Computed values

Compound	Symmetry	Functional	Result
Zr2Fe	#140	PBE	conventional cell volume 224.3 Å³; number of atoms in the cell 12
NiPtCu12	P-1	HSE12s	conventional cell volume (14 atoms) 171.2 Å³
NaZnInSeS2	R3m	r2SCAN	conventional cell volume (hexagonal axes) 386.6 Å³; number of atoms in the cell 18
LaHfTaO6	Pna21	HSE06	conventional cell volume (36 atoms) 480.6 Å³
RhNbO4	#109	r2SCAN	conventional cell volume (Z = 4) 269.0 Å³
Ba2MgBi2	#36	HSE06	conventional cell volume (Z = 4) 807.6 Å³; volume per atom 40.38 Å³
LaRhGe2	Cmcm	r²SCAN+rVV10	conventional cell volume 327.2 Å³; number of atoms in the cell 16; volume per atom 20.45 Å³
AlGaSe5	#82	MS0	conventional cell volume (14 atoms) 360.9 Å³; volume per atom 25.78 Å³